Computed values

KNpO₄ in Cmmm
functional: r²SCAN
ρ: 5.32 g/cc
energy above the convex hull of competing phases: 114 meV/atom
atomization energy per atom: 5.30 eV/atom

ZrFeCoAl in F-43m
functional: r²SCAN
ρ: 6.82 g/cc

Cs₂NaRhF₆ in Fm-3m
functional: r2SCAN+rVV10
ρ: 5.19 g/cc
energy above the convex hull of competing phases: -56 meV/atom
atomization energy per atom: 4.08 eV/atom

a-(In₂O₃)₀.₅₅₅(GeO₂)₀.₃₁₉(Ga₂O₃)₀.₁₂₆
functional: r2SCAN+rVV10
remark: a learned potential made the glass
mass density: 6.301 g/cc
Young's modulus (Y): 107 GPa
average cation coordination number: 5.32
avg. bond length: 2.067 Å
per-atom formation energy: -1.82 eV/atom

amorphous Fe₈₆B₁₄ alloy (at.%)
functional: r²SCAN
remark: a learned potential made the glass
mass density: 7.448 g/cc
mean coordination number: 12.38
avg. bond length: 2.507 Å
per-atom formation energy: 0.069 eV/atom

NaRbTe in F-43m
functional: HSE
ρ: 3.025 g/cc
⟨dNN⟩: 3.479 Å
lattice parameter a: 8.033 Å
avg. NN distance at the Na site (4 neighbors): 3.479 Å

γ′-TaCo₃
functional: r²SCAN
ρ: 12.54 g/cc
electronic density of states at the Fermi level N(EF): 0.67 per eV per atom
measured: density = 12.25 g/cm³ (α, Cu3Au type, X-ray density, metastable phase, X-ray diffraction)

ScMg3TiSb4 in P3
functional: r2SCAN+rVV10
ρ: 4.71 g/cc
energy above the convex hull of competing phases: 60 meV/atom
atomization energy per atom: 3.46 eV/atom
electronic density of states at the Fermi level N(EF): 0.20 per eV per atom

Mg₂BeS₃ in Cc
functional: r²SCAN
ρ: 2.172 g/cc
⟨dNN⟩: 2.233 Å
lattice parameter a: 6.578 Å
unit-cell parameter b: 11.56 Å
cell parameter along the c axis: 6.509 Å
lattice angle β of the conventional cell: 108.1 deg

Nb4Mo8IrRh3 in Cm
functional: r²SCAN
ρ: 10.75 g/cc
⟨dNN⟩: 2.572 Å
lattice parameter a: 10.05 Å
unit-cell parameter b: 10.02 Å
cell parameter along the c axis: 7.077 Å
lattice angle β of the conventional cell: 134.7 deg

a-Si₅Se₉₅ (at.%)
functional: r2SCAN+rVV10
remark: a learned potential made the glass
mass density: 4.100 g/cc
Young's modulus (Y): 11.640 GPa
mean coordination number: 2.100
avg. bond length: 2.345 Å
per-atom formation energy: 0.019 eV/atom

beta-V₂O₅ in P2₁/m
functional: r2SCAN+rVV10
ρ: 3.87 g/cc
energy above the convex hull of competing phases: 16 meV/atom
atomization energy per atom: 5.94 eV/atom
measured: V2O5 (Pmmn): density = 3.357 g/cm³, cohesive energy = 5.68 eV per atom (atomization enthalpy at 298 K, from measured heats, thermochemical cycle)

BaCr5Fe3 in C2/m
functional: r²SCAN
ρ: 5.98 g/cc
energy above the convex hull of competing phases: 94 meV/atom
atomization energy per atom: 3.63 eV/atom
electronic density of states at the Fermi level N(EF): 0.37 per eV per atom

MnVI4 in Fdd2
functional: r2SCAN+U+rVV10
ρ: 5.21 g/cc
energy above the convex hull of competing phases: 74 meV/atom

CrZrO4 in C2/c
functional: r2SCAN+U
ρ: 5.59 g/cc
energy above the convex hull of competing phases: 70 meV/atom

UO₃ in P-3m1
functional: r2SCAN+rVV10
ρ: 8.65 g/cc
atomization energy per atom: 6.76 eV/atom
measured: UO3 (phase not stated): density = 7.3 g/cm³

Cu₉Al₃Ge in P-43m
functional: r²SCAN
ρ: 7.42 g/cc
energy above the convex hull of competing phases: 40 meV/atom
atomization energy per atom: 3.97 eV/atom
electronic density of states at the Fermi level N(EF): 0.18 per eV per atom

amorphous Si55Ta45 oxynitride with 8% N
functional: a learned potential
mass density: 4.461 g/cc
number of atoms per unit volume: 64.481 atoms/nm³
average cation coordination number: 4.522

TlLaMo2O8 in I-4
functional: r²SCAN
ρ: 5.97 g/cc
energy above the convex hull of competing phases: 22 meV/atom
atomization energy per atom: 5.76 eV/atom

ScMnNS in P4/mmm
functional: r²SCAN
ρ: 4.302 g/cc
⟨dNN⟩: 2.357 Å
lattice parameter a: 3.333 Å
cell parameter along the c axis: 5.072 Å
avg. NN distance at the Mn site (6 neighbors): 2.416 Å

SnGe2ZnO4 in Pm
functional: rVV10
ρ: 4.778 g/cc
⟨dNN⟩: 1.959 Å
lattice parameter a: 4.552 Å
unit-cell parameter b: 3.245 Å
cell parameter along the c axis: 9.416 Å
lattice angle β of the conventional cell: 100.6 deg

W2MoO7 in Cmmm
functional: r2SCAN+U+rVV10
ρ: 7.54 g/cc
energy above the convex hull of competing phases: 227 meV/atom
electronic density of states at the Fermi level N(EF): 0.15 per eV per atom

a-AlO₀.₇₀₄N₀.₅₃₁
functional: r2SCAN+rVV10
remark: a learned potential made the glass
mass density: 3.12 g/cc

1T-HfTe₂
functional: rev-vdW-DF2
ρ: 8.03 g/cc
energy above the convex hull of competing phases: -92 meV/atom
electronic density of states at the Fermi level N(EF): 0.29 per eV per atom

HfPd2Te3Se3 in P3m1
functional: r²SCAN
ρ: 7.221 g/cc
⟨dNN⟩: 2.650 Å
lattice parameter a: 3.886 Å
cell parameter along the c axis: 17.78 Å
avg. NN distance at the Hf site (6 neighbors): 2.781 Å

TlSeS in C2/c
functional: r2SCAN+rVV10
ρ: 6.31 g/cc
energy above the convex hull of competing phases: 55 meV/atom
atomization energy per atom: 2.88 eV/atom

SrGaSn₃ in C2/m
functional: r²SCAN
ρ: 6.11 g/cc

a-In₂₀Ge₁₇Te₆₃ (at.%)
functional: r2SCAN+rVV10
remark: a learned potential made the glass
mass density: 5.65 g/cc

ordered GeS₀.₂Se₀.₄Te₀.₄ in R-3m
functional: r²SCAN
ρ: 5.743 g/cc
⟨dNN⟩: 2.841 Å
lattice parameter a: 4.050 Å
cell parameter along the c axis: 49.36 Å
avg. NN distance at the Ge site (6 neighbors): 2.861 Å

ordered Hg₀.₅Cd₀.₅Se₀.₅Te₀.₅ in I2₁2₁2₁
functional: r²SCAN
ρ: 6.684 g/cc
⟨dNN⟩: 2.720 Å
lattice parameter a: 6.374 Å
unit-cell parameter b: 6.377 Å
cell parameter along the c axis: 12.70 Å
avg. NN distance at the Hg site (4 neighbors): 2.769 Å

Ta₂Ti₃Ge in R-3m
functional: r²SCAN
ρ: 9.614 g/cc
⟨dNN⟩: 2.731 Å
lattice parameter a: 5.154 Å
cell parameter along the c axis: 13.03 Å
avg. NN distance at the Ti site (6 neighbors): 2.595 Å

Bi₂SnS₅ in Pmn2₁
functional: r2SCAN+rVV10
ρ: 5.63 g/cc
energy above the convex hull of competing phases: 46 meV/atom
atomization energy per atom: 3.43 eV/atom